First-principles data

We ran r2SCAN on amorphous SiO2/largely crystalline HfO2 with an oxide layer of 75% Ge and 25% Sc (remark: a learned potential made the glass) and found that its ΔVt is -0.176 V, its thickness increase is 2.555 Å and its energy relative to the crystalline oxide, normalised per cation is 0.319 eV. When amorphous SiO$_{2}$/largely crystalline HfO$_{2}$ with a layer of Ag-Ba oxide containing 50% Ag and 50% Ba is calculated with r2SCAN (remark: a learned potential made the glass), the ΔVt is -1.157 V, the thickness increase is 2.486 Å and the energy relative to the crystalline oxide, normalised per cation is -0.775 eV.